Calculations on C14 VBe2 with r²SCAN + SOC yield an orbital moments (spins along c, V) of -0.010 μB and an orbital moments (spins along a, V) of -0.010 μB.